DFT results

compound	space group	functional	result
Cs2LiCrH6	P-3m1	GGA-PBEsol	volume of the conventional unit cell 162.8 Å³; number of atoms in the cell 10; volume per atom 16.28 Å³
Zn2SeTe	R3m	Stillinger-Weber (force field)	unit-cell volume (hexagonal axes) 613.9 Å³; number of formula units Z 6; volume per atom 25.58 Å³
Hf2TiGe2	P4/mbm	GGA-PBEsol	unit cell volume (10 atoms) 175.4 Å³; volume per atom 17.54 Å³
barium platinate	P6_3cm	HSE	cell volume 465.0 Å³; number of formula units Z 6
W2CrO9	Cmmm	GGA-PBE	volume of the unit cell (24 atoms) 351.0 Å³
stishovite (SiO2)	P42/mnm	AM05	unit cell volume (Z = 2) 47.19 Å³
PbGe2SiS5	Cm	GGA-PBE	unit cell volume (Z = 2) 413.8 Å³
Sn2OF5	C2/m	r²SCAN	unit cell volume (32 atoms) 457.9 Å³; volume per atom 14.31 Å³
Cs4TeCl2	Cmmm	r2SCAN+rVV10	unit cell volume 680.4 Å³; number of atoms in the cell 14
CdHgSe2	P-4m2	r2SCAN+D3(BJ)	conventional cell volume 115.1 Å³; number of formula units Z 1; volume per atom 28.79 Å³
C8H8N4O2	P2_1/c	HSE06+D3	unit cell volume 391.4 Å³; number of atoms in the cell 44; volume per atom 8.896 Å³
Sr2Ir2Zn	Immm	r²SCAN	cell volume V (Z = 2) 227.7 Å³
Mg2Zn2S3Se	P3m1	WC	cell volume 177.3 Å³; number of atoms in the cell 8; volume per atom 22.16 Å³
Ti3GeO8	P2/m	PBE0	volume of the conventional unit cell (12 atoms) 120.6 Å³; volume per atom 10.05 Å³
FeVAs2O8F2	P-1	r²SCAN	conventional cell volume 173.3 Å³; number of formula units Z 1
MgZrAs2	P63mc	r²SCAN	unit cell volume 333.8 Å³; number of atoms in the cell 16